compound, space group, method, result
In2Se2S, R3m, r2SCAN, "unit-cell volume (hexagonal axes, Z = 3) 409.1 Å³; volume per atom 27.27 Å³"
ZnMg7O8, Pmmm, PBEsol, conventional cell volume (16 atoms) 150.1 Å³; volume per atom 9.382 Å³
FeHf, Pm-3m, r2SCAN, cell volume V 30.74 Å³; number of formula units Z 1
HfZrSi2O8, I-4m2, MACE-MPA-0 (machine-learned potential), volume of the conventional unit cell 268.3 Å³; number of formula units Z 2
Na2WO4, Fd-3m, r2SCAN, conventional cell volume 751.0 Å³; number of formula units Z 8
GaFeMn2, Fm-3m, r2SCAN, unit cell volume 211.7 Å³; number of atoms in the cell 16; volume per atom 13.23 Å³
HgCu2SiSeTe3, Cm, N12, cell volume (Z = 2) 420.0 Å³
nickeline (NiAs), -, MACE-MPA-0 (machine-learned potential), volume of the unit cell 58.48 Å³; number of atoms in the cell 4; volume per atom 14.62 Å³